Calculated properties

Task: estimate the DFT (r2SCAN) result for In2Al2PAs3 (Amm2).
Answer: lattice parameter a 4.115 Å, unit cell dimension b 8.262 Å and c 11.69 Å

Q: What does DFT (r2SCAN) give for Ga4AlAs2Sb3 (Imm2)?
A: The lattice parameter a is 4.219 Å, the unit cell dimension b is 21.03 Å, the c is 5.951 Å, the density is 5.163 g cm⁻³ and the nearest-neighbor distance averaged over all atoms is 2.526 Å.